With r²SCAN, we obtain for tetragonal ScPt₆Sb [P4/mmm] a mean interband ε2 from 800 to 2500 nm of 32. With r²SCAN, we obtain for hexagonal PtV₄S₈ [P6₃/mmc] a plasma frequency of 1.86 eV, a rms Fermi velocity of 2.28 ×10⁵ m/s, a resistivity times mean free path of 34.1 ×10⁻¹⁶ Ω m², a lowest plasma frequency of 1.59 eV, a highest plasma frequency of 2.31 eV and a resistivity times mean free path along best axis of 26.0 ×10⁻¹⁶ Ω m². With r2SCAN+rVV10, we obtain for rhombohedral YInTeS [R3m] (remark: without LO-TO splitting) a highest zone-center phonon of 231 cm-1. With r2SCAN+rVV10, we obtain for the (010) surface of monoclinic Sc₆Bi₅Te [C2/m] (Sc₂Bi₂ termination above Sc₂BiTe) a work function of 4.03 eV. Calculations on the (010) surface of monoclinic CrPd₂Au₆ [C2/m] (7.9 Å thick film) with WC (remark: not the ground state) yield a density of states within about 0.2 eV of the Fermi level of 0.432 states/eV per atom, a spin polarisation near the Fermi level of 32.49 % and a largest spin moment on one atom of 4.247 μB. Calculations on Pt2AgSn4 [R-3m] with r²SCAN yield a calculated band gap of 0.00 eV. With r²SCAN, we obtain for monoclinic RbZn(HSeO₃)₂Br [P2/c] (300 K) a lattice thermal conductivity of 1.2 W/(m K), an isotopically pure lattice thermal conductivity of 1.2 W/(m K), a lattice thermal conductivity in 100 nm grains of 1.0 W/(m K), a lattice thermal diffusivity of 0.66 mm²/s and an isochoric heat capacity of 1.81 MJ/(m³ K). Calculations on 2H-BaNiO3 [P63/mmc] with r2SCAN+U yield a bulk modulus of 99 GPa.